| formula | space group | system | measured | method | result |
|---|---|---|---|---|---|
| Mg5CdZn4Sn2 | I4/mmm | +2.4% biaxial strain in the (001) plane, other dimensions held | - | PET-OMat-S (machine-learned potential) | lowest optical phonon at the zone centre (negative if imaginary) 24.59 cm⁻¹ |
| rock-salt zinc(II) oxide | - | -1% uniaxial strain along [111] | unstrained ZnO (wurtzite, P63mc): electronic permittivity 3.75, refractive index 2 (300 K); unstrained ZnO (zincite, P63mc): size of the birefringence 0.016 (at 589 nm, natural crystal, 99.63% ZnO) | r2SCAN+D4 | lowest optical phonon at the zone centre (negative if imaginary) 248.8 cm⁻¹; mean electronic relative permittivity 4.731; long-wavelength refractive index (mean over directions) 2.175; birefringence (extraordinary less ordinary index) -0.010 |
| K2O (potassium monoxide) | P4_2/mnm | - | - | PBEsol+D3(BJ) | lowest optical phonon at the zone centre (negative if imaginary) -28.30 cm⁻¹ |
| PtTe2 (platinum ditelluride) | P-3m1 | -2.4% biaxial strain in the (0001) plane | - | r²SCAN | lowest optical phonon at the zone centre (negative if imaginary) 125.0 cm⁻¹ |
| PtNiGeSi | Pmm2 | at 2.5 GPa | - | GGA-PBEsol | lowest optical phonon at the zone centre (negative if imaginary) 131.0 cm⁻¹ |
| TiPt2Cu | I4/mmm | - | - | r²SCAN | lowest optical phonon at the zone centre (negative if imaginary) 111.7 cm⁻¹ |
| ottemannite (ditin trisulfide) | - | +1.5% uniaxial strain along [010] | - | GGA-PBEsol | lowest optical phonon at the zone centre (negative if imaginary) 32.04 cm⁻¹ |
| TiV2RuN4 | P-3m1 | - | - | GGA-PBEsol | lowest optical phonon at the zone centre (negative if imaginary) 112.4 cm⁻¹; resistivity from phonons at 300 K (in the basal plane) 24.18 μΩ cm; resistivity from phonons at 300 K (along c) 163.5 μΩ cm; electron-phonon coupling constant λ 0.579; electrons' mean free path at 300 K 3.465 nm |